Computed values

Q: What does r2SCAN meta-GGA give for OsZnO4 (Cmmm, orthorhombic) (remark: with most of the surface rearranged)?
A: The elongation ratio of the Wulff shape is 1.22, the ECS flatness is 1.17, the relative area of the most exposed facet family in the Wulff construction is 71 %, the average surface energy γ_avg of the Wulff particle is 0.795 J m-2, the formation energy of a 5 nm nanoparticle is -1.178 eV per atom and the degree of sphericity of the equilibrium crystal habit is 0.87.

Task: estimate the r2SCAN meta-GGA result for melilite-type MnSr2Si2O7.
Answer: elongation ratio of the Wulff shape 1, ECS flatness 1.31, relative area of the most exposed facet family in the Wulff construction 39 %, average surface energy γ_avg of the Wulff particle 1.05 J m-2, formation energy of a 5 nm nanoparticle -2.934 eV per atom and degree of sphericity of the equilibrium crystal habit 0.95